DFT results

With PET-OMAD-S (machine-learned potential), we obtain for RbLiHgSe2 (I-4m2, #119) a lowest optical phonon at the zone centre (negative if imaginary) of 49.04 cm⁻¹.